- Cs2PbBe2Se4 in C2/m: r²SCAN bandgap (r2SCAN, SOC not included) 1.48 eV
- AuScS2 in R-3m: r²SCAN bandgap (r2SCAN, SOC not included) 1.41 eV
- CsNa2Bi in P-3m1: r²SCAN bandgap (r2SCAN, SOC not included) 0.44 eV
- C15H9ClO2 in P-1: r²SCAN bandgap (r2SCAN, SOC not included) 2.60 eV
- GaSbO3 in Pcca: r²SCAN bandgap (r2SCAN, SOC not included) 1.99 eV
- C3H9AlCl2OSi in P21/c: r²SCAN bandgap (r2SCAN, SOC not included) 6.12 eV
- Li4CrO5 in C2/c: r²SCAN bandgap (r2SCAN, SOC not included) 1.46 eV
- CdBe4Te5 in I-4m2: r²SCAN bandgap (r2SCAN, SOC not included) 2.15 eV
- calcium indium sulfide in Cmcm: r²SCAN bandgap (r2SCAN, SOC not included) 1.25 eV; vs observed: CaIn2S4 (Fd-3m): optical gap 2.03 eV (powder, direct, hydrothermal microspheres, UV-Vis DRS Tauc plot)
- Cs2AuBr in P4/mmm: r²SCAN bandgap (r2SCAN, SOC not included) 2.65 eV
- LiRaAs in P6_3/mmc: r²SCAN bandgap (r2SCAN, SOC not included) 1.15 eV
- Sr2Ca(BO3)2 in C2/m: r²SCAN bandgap (r2SCAN, SOC not included) 4.59 eV
- Y6O5F8 in P21/c: r²SCAN bandgap (r2SCAN, SOC not included) 5.79 eV
- RbC2N3 in P2_1/c: r²SCAN bandgap (r2SCAN, SOC not included) 4.14 eV
- ScB3O6 in C2: r²SCAN bandgap (r2SCAN, SOC not included) 4.80 eV
- LaY3Al4O12 in R32: r²SCAN bandgap (r2SCAN, SOC not included) 5.37 eV
- RaPb3O4 in P-62c: r²SCAN bandgap (r2SCAN, SOC not included) 2.42 eV
- Y3Ga5ZrO14 in P321: r²SCAN bandgap (r2SCAN, SOC not included) 4.46 eV
- Ba2Mg3F10 in C2/m: r²SCAN bandgap (r2SCAN, SOC not included) 8.20 eV
- CsTlSnBr6 in P312: r²SCAN bandgap (r2SCAN, SOC not included) 2.03 eV
- Na2BaTiSe4 in I-42m: r²SCAN bandgap (r2SCAN, SOC not included) 1.88 eV
- Rb4B9Se9 in P-1: r²SCAN bandgap (r2SCAN, SOC not included) 2.67 eV
- K2Ni3S4 in Fddd: r²SCAN bandgap (r2SCAN, SOC not included) 0.97 eV
- CsRbSbF5 in Cmcm: r²SCAN bandgap (r2SCAN, SOC not included) 5.34 eV